Simulation summary

In3Al3P4As2 in Cm by GGA-PBE -> cell volume V (24 atoms) 588.6 Å³
AgAlF6 in R-3 by r2SCAN+rVV10 -> volume of the conventional unit cell (hexagonal axes, 24 atoms) 273.6 Å³
CdZn3O4 in P3m1, trigonal by SevenNet-0 (machine-learned potential) -> cell volume 107.8 Å³, number of atoms in the cell 8
PbSiAs2 in R3m, rhombohedral by LDA -> cell volume (hexagonal axes, 12 atoms) 332.7 Å³
Sc2CoSiGe in C2/m, monoclinic by r2SCAN+rVV10 -> unit cell volume 324.2 Å³, number of formula units Z 4
zinc silicon diarsenide in R3m, rhombohedral by PET-OMat-S (machine-learned potential) -> unit-cell volume (hexagonal axes, Z = 3) 271.3 Å³
La2ZnVO6 in R-3 by HSE -> conventional cell volume (hexagonal axes) 359.6 Å³, number of atoms in the cell 30, volume per atom 11.99 Å³
AuGaSn3 in C2/c by r²SCAN -> unit cell volume 963.2 Å³, number of formula units Z 8, volume per atom 24.08 Å³
TiSn3S7Se in R3m by GGA-PBEsol -> unit cell volume (hexagonal axes) 817.3 Å³, number of atoms in the cell 36
GaGe3C3N in Pm, monoclinic by BEEF-vdW -> cell volume (Z = 1) 97.62 Å³, volume per atom 12.20 Å³
Zr6MnSn2 in P-62m, hexagonal by LDA -> volume of the unit cell (Z = 1) 183.0 Å³
hexagonal-diamond germanium by GFN1-xTB (tight binding) -> cell volume (4 atoms) 97.37 Å³, volume per atom 24.34 Å³
GeHf5N8 in Pm by LDA -> unit cell volume (14 atoms) 207.6 Å³
triiron silicide in Pm-3m, cubic by LAK (remark: doubtful) -> volume of the unit cell 49.11 Å³, number of atoms in the cell 4
aluminium antimonide in P42/mnm, tetragonal by TM -> cell volume V (Z = 4) 243.8 Å³
Ba6NiPt in P-31c, trigonal by r²SCAN -> unit-cell volume 784.0 Å³, number of atoms in the cell 16
LiAgCu2O2 in Ibam, orthorhombic by r²SCAN -> unit cell volume 289.4 Å³, number of atoms in the cell 24
Hf3NbTi2C6 in C2/m, monoclinic by GGA-PBE -> volume of the unit cell 277.2 Å³, number of formula units Z 2
diplatinum silicide in Fm-3m, cubic by PET-OMat-S (machine-learned potential) -> unit cell volume (Z = 4) 188.4 Å³
YAl2N3 in P-3m1 by SevenNet-l3i5 (machine-learned potential) -> volume of the unit cell 62.25 Å³, number of atoms in the cell 6
Au6ZnCu2 in P-1, triclinic by HSE -> unit cell volume 143.9 Å³, number of atoms in the cell 9
CoPt3Ni12 in P4/mmm, tetragonal by EAM (force field) -> cell volume (Z = 1) 181.0 Å³, volume per atom 11.31 Å³
CaMgAsI in P-3m1 by HSE06+D3 -> unit cell volume (8 atoms) 222.2 Å³
SrS3 in Aea2 by HSE -> unit cell volume 407.2 Å³, number of formula units Z 4
B2 ruthenium monosilicide by r²SCAN -> unit cell volume (2 atoms) 24.82 Å³, volume per atom 12.41 Å³
RbAuTeSe2 in C2/c by HSE12 -> unit cell volume (Z = 4) 695.2 Å³, volume per atom 34.76 Å³
NaCrSe2 in R-3m by r2SCAN+rVV10 -> unit cell volume (hexagonal axes, Z = 3) 244.8 Å³
InPd2Ga in Cmcm by r²SCAN -> unit-cell volume (16 atoms) 257.7 Å³
MgTaOs2 in P4/mmm by GGA-PBEsol -> unit cell volume (Z = 1) 61.13 Å³
Rb2Ba2Ni3O9 in P-6m2, hexagonal by r2SCAN+U -> unit cell volume 568.0 Å³, number of atoms in the cell 32
Pb5CdSe3Te3 in P3m1, trigonal by GGA-PBEsol -> conventional cell volume (Z = 1) 354.4 Å³
MgZn2Te3 in Pmn21, orthorhombic by GGA-PBEsol -> unit cell volume (12 atoms) 355.5 Å³